AgAlTe2 in I-42d by HSE06+D3 -> cell volume V 467.4 Å³, number of formula units Z 4
AlB3P2Sb2 in Cmm2 by r2SCAN -> unit cell volume 272.7 Å³, number of formula units Z 2, volume per atom 17.04 Å³
BaCaY4O8 in F-43m by PBEsol -> conventional cell volume (56 atoms) 918.5 Å³
Pd6SiC2 in P-6 by PET-MAD-S 1.6 (machine-learned potential) -> unit-cell volume 114.4 Å³, number of atoms in the cell 9
Li2SiO3 in Cmc21 by r2SCAN+rVV10 -> volume of the unit cell (24 atoms) 231.4 Å³
AuAg3 in Pmm2 by PET-MAD-S 1.6 (machine-learned potential) -> cell volume V 70.22 Å³, number of formula units Z 1
NdInVN3 in P4/mmm by r2SCAN -> unit-cell volume 341.5 Å³, number of formula units Z 4
CaSnO2S in P4mm by r2SCAN -> conventional cell volume 85.45 Å³, number of formula units Z 1, volume per atom 17.09 Å³